DFT results

Within r2SCAN with spin–orbit coupling, trigonal Ba3TeS2 [#164] is found to have an intrinsic thermopower at 900 K of -645 uV/K.